Calculated properties

compound, space group, functional, result
Ga2Al2AsSb3, R3m, r2SCAN, cell volume (hexagonal axes) 663.5 Å³; number of atoms in the cell 24
chalcopyrite AgAlS2, I-42d, B1WC, cell volume 330.1 Å³; number of atoms in the cell 16; volume per atom 20.63 Å³
MgZn3O4, Cm, PBEsol, cell volume 189.2 Å³; number of formula units Z 2
cesium rubidium thallium fluoride Cs3RbTl2F9, P-3m1, r2SCAN, cell volume 323.4 Å³; number of atoms in the cell 15; volume per atom 21.56 Å³
cadmium iridium oxide Cd3IrO6, P21/c, r2SCAN, cell volume (20 atoms) 247.8 Å³
Cr3Si-type Mo3Si, -, r2SCAN, cell volume 116.6 Å³; number of atoms in the cell 8; volume per atom 14.57 Å³
Pr2O2(O2), C2/c, r2SCAN, cell volume (Z = 4) 361.7 Å³; volume per atom 15.07 Å³
cobalt platinum silicide CoPt3Si8, Cmmm, HSE06, cell volume (Z = 2) 357.7 Å³
NbN, Fm-3m, r2SCAN, cell volume (Z = 4) 85.85 Å³
marcasite-type RuSb2, Pnnm, r²SCAN+D4, cell volume (6 atoms) 127.7 Å³; volume per atom 21.28 Å³
manganese technetium oxide MnTcO4, P2/c, r2SCAN, cell volume 119.0 Å³; number of formula units Z 2; volume per atom 9.920 Å³
Hf3N, P6322, PET-OMat-S (machine-learned potential), cell volume (Z = 2) 139.6 Å³
bismuth chromium sulfide Bi2CrS4, C2/m, r²SCAN+rVV10, cell volume 899.6 Å³; number of atoms in the cell 42; volume per atom 21.42 Å³
NaYNiRuO6, Pc, r²SCAN+U, cell volume (Z = 2) 219.6 Å³; volume per atom 10.98 Å³
Sc2Ag3Ga2, Cmmm, r2SCAN, cell volume (14 atoms) 254.7 Å³
Cu10AgAu intermetallic, C2/m, r²SCAN+SOC, cell volume (Z = 2) 299.0 Å³; volume per atom 12.46 Å³
BaLaF5, C2/c, r²SCAN+rVV10, cell volume 454.2 Å³; number of formula units Z 4
CuAgHgSnSe4, I-4, r2SCAN, cell volume (16 atoms) 421.5 Å³
lanthanum lithium zinc silicide La2LiZnSi2, P-6m2, PET-OMAD-S (machine-learned potential), cell volume 128.9 Å³; number of atoms in the cell 6; volume per atom 21.48 Å³
hafnium zirconium iridium antimonide Hf3Zr3IrSb2, P-62m, r2SCAN, cell volume 193.5 Å³; number of formula units Z 1; volume per atom 21.50 Å³
NiAs-type MgSe, -, LAK, cell volume 83.15 Å³; number of formula units Z 2
K2Li2SrP2, R-3m, r²SCAN+rVV10, "cell volume (hexagonal axes, Z = 3) 518.5 Å³"
YbAs, Fm-3m, vdW-DF-cx, cell volume (8 atoms) 186.8 Å³
Ba2SrAg6 intermetallic, P6/mmm, r2SCAN, cell volume 259.1 Å³; number of formula units Z 1